1. BaPd2BiAs in P21/m: r²SCAN Ba 5p orbital occupancy per atom 6.0, mean energy of the filled barium 5p states measured from the Fermi level -13.49 eV, Pd 4d orbital occupancy per atom 9.3, mean energy of the filled palladium 4d states measured from the Fermi level -3.06 eV, Bi 6s orbital occupancy per atom 1.8, mean energy of the filled bismuth 6s states measured from the Fermi level -11.18 eV
2. RhTeI in C2/m: r2SCAN+rVV10 I 5p orbital occupancy per atom 5.2, barycentre of the filled part of the I 5p band referenced to the valence band edge E_v -3.34 eV
3. YBiO3 in R-3: r²SCAN Y 4d orbital occupancy per atom 1.2, barycentre of the filled part of the Y 4d band referenced to the valence band edge E_v -2.86 eV, Bi 6s orbital occupancy per atom 1.7, barycentre of the filled part of the Bi 6s band referenced to the valence band edge E_v -8.22 eV, Bi 6p orbital occupancy per atom 1.4, barycentre of the filled part of the Bi 6p band referenced to the valence band edge E_v -3.63 eV
4. Ce2Ni5B4 in C2/m: r²SCAN Ce 5d orbital occupancy per atom 2.3, mean energy of the filled cerium 5d states measured from the Fermi level -3.02 eV, Ce 4f orbital occupancy per atom 1.1, mean energy of the filled cerium 4f states measured from the Fermi level -0.79 eV, Ni 3d orbital occupancy per atom 8.7, mean energy of the filled nickel 3d states measured from the Fermi level -2.38 eV
5. AcMn2PaO8 in I-4: r2SCAN+U Mn 3d orbital occupancy per atom 4.8, barycentre of the filled part of the Mn 3d band referenced to the valence band edge E_v -3.83 eV, Ac 6d orbital occupancy per atom 1.0, barycentre of the filled part of the Ac 6d band referenced to the valence band edge E_v -3.45 eV, Ac 5f orbital occupancy per atom 0.4, barycentre of the filled part of the Ac 5f band referenced to the valence band edge E_v -2.86 eV
6. FeNiGe in P63/mmc: r²SCAN Fe 3d orbital occupancy per atom 6.7, mean energy of the filled iron 3d states measured from the Fermi level -2.96 eV, Ni 3d orbital occupancy per atom 8.9, mean energy of the filled nickel 3d states measured from the Fermi level -2.39 eV, Ge 4s orbital occupancy per atom 1.5, mean energy of the filled germanium 4s states measured from the Fermi level -10.02 eV
7. CsMgPuS3 in Cmcm: r2SCAN+rVV10 Cs 5p orbital occupancy per atom 6.0, barycentre of the filled part of the Cs 5p band referenced to the valence band edge E_v -8.71 eV, Pu 6d orbital occupancy per atom 2.1, Pu 5f orbital occupancy per atom 5.3, barycentre of the filled part of the Pu 5f band referenced to the valence band edge E_v -0.53 eV, S 3p orbital occupancy per atom 4.9
8. SrLaPd5Ge2 in P4/mmm: r²SCAN La 5d orbital occupancy per atom 1.9, mean energy of the filled lanthanum 5d states measured from the Fermi level -2.80 eV, La 4f orbital occupancy per atom 0.2, mean energy of the filled lanthanum 4f states measured from the Fermi level -2.16 eV, Pd 4d orbital occupancy per atom 9.4, mean energy of the filled palladium 4d states measured from the Fermi level -2.97 eV
9. Ag2TeS in C2: r²SCAN Ag 4d orbital occupancy per atom 9.7, mean energy of the filled silver 4d states measured from the Fermi level -4.44 eV, Te 5s orbital occupancy per atom 1.9, mean energy of the filled tellurium 5s states measured from the Fermi level -11.56 eV, Te 5p orbital occupancy per atom 4.4, mean energy of the filled tellurium 5p states measured from the Fermi level -2.99 eV
10. C7H8BrCuNO in P-1: r2SCAN+rVV10 C 2p orbital occupancy per atom 2.8, barycentre of the filled part of the C 2p band referenced to the valence band edge E_v -5.57 eV, O 2p orbital occupancy per atom 4.9, barycentre of the filled part of the O 2p band referenced to the valence band edge E_v -3.77 eV, Br 4p orbital occupancy per atom 5.6, barycentre of the filled part of the Br 4p band referenced to the valence band edge E_v -1.51 eV
11. Cs2KVF6 in R-3m: r2SCAN+U Cs 5p orbital occupancy per atom 5.9, barycentre of the filled part of the Cs 5p band referenced to the valence band edge E_v -7.87 eV, K 3p orbital occupancy per atom 6.0, barycentre of the filled part of the K 3p band referenced to the valence band edge E_v -12.79 eV, V 3d orbital occupancy per atom 2.9, barycentre of the filled part of the V 3d band referenced to the valence band edge E_v -2.32 eV
12. La2NiPd3Al4 in P-4m2: r²SCAN La 5d orbital occupancy per atom 2.1, mean energy of the filled lanthanum 5d states measured from the Fermi level -2.38 eV, La 4f orbital occupancy per atom 0.2, mean energy of the filled lanthanum 4f states measured from the Fermi level -1.89 eV, Ni 3d orbital occupancy per atom 8.9, mean energy of the filled nickel 3d states measured from the Fermi level -1.78 eV
13. UMoB4 in Cmmm: r²SCAN B 2p orbital occupancy per atom 2.3, mean energy of the filled boron 2p states measured from the Fermi level -4.49 eV
14. EuSc2Se4 in Pnma: r²SCAN Eu 5d orbital occupancy per atom 1.4, Eu 4f orbital occupancy per atom 6.9, barycentre of the filled part of the Eu 4f band referenced to the valence band edge E_v -0.07 eV, Sc 3d orbital occupancy per atom 1.6, Se 4p orbital occupancy per atom 4.7, barycentre of the filled part of the Se 4p band referenced to the valence band edge E_v -3.46 eV
15. ZrTeSe in C2/m: r2SCAN+rVV10 Zr 4d orbital occupancy per atom 2.8, Te 5s orbital occupancy per atom 1.8, mean energy of the filled tellurium 5s states measured from the Fermi level -11.00 eV, Te 5p orbital occupancy per atom 4.4, mean energy of the filled tellurium 5p states measured from the Fermi level -2.48 eV, Se 4p orbital occupancy per atom 4.5
16. Ba6N3I2Cl in P-3m1: r2SCAN+rVV10 Ba 5p orbital occupancy per atom 6.0, barycentre of the filled part of the Ba 5p band referenced to the valence band edge E_v -12.67 eV, N 2p orbital occupancy per atom 4.8, barycentre of the filled part of the N 2p band referenced to the valence band edge E_v -0.51 eV, I 5p orbital occupancy per atom 5.7, barycentre of the filled part of the I 5p band referenced to the valence band edge E_v -3.35 eV